Compound & Symmetry & Functional & Imaginary part of the interband dielectric function at 3 eV & Imaginary part of the interband dielectric function at 5 eV \\
\hline
In$_2$CuZr$_6$ & P$\bar{6}$2m & r2SCAN & 13 & 7.9 \\
Ba6Au2Zn & Fmmm & r²SCAN+rVV10 & 5.6 & 3.5 \\
Nb$_7$B$_6$C$_3$ & Cmmm & r2SCAN & 16 & 12 \\
Y$_4$N$_3$F & Cmmm & r2SCAN & 2.2 & 3.8 \\